DFT results

PBEsol predicts that hexagonal CGaMnNb in P6̄m2, no. 187 has a DOS within ~0.2 eV of EF of 0.655 states/eV per atom, a degree of spin polarisation around EF of -2.33 %, a Voigt–Reuss–Hill shear modulus of 92.82 GPa, an E_Hill of 239.1 GPa, an elastic stiffness constant C11 of 297.8 GPa and an elastic stiffness constant C12 of 122.1 GPa.